Simulation summary

Al4SnSiS2 (I-4) | DFT-r2SCAN | unit cell volume: 369.6 Å³ | number of formula units Z: 2
MgRh3Si7 (R-3c, #167) | DFT-r2SCAN | cell volume V (hexagonal axes, 66 atoms): 966.9 Å³
ScMo5 (C2/m, #12) | DFT-r2SCAN | volume of the conventional unit cell: 194.9 Å³ | number of formula units Z: 2
Be2Zr (Cmmm, #65) | DFT-HSE06 | unit cell volume: 81.14 Å³ | number of formula units Z: 2 | volume per atom: 13.52 Å³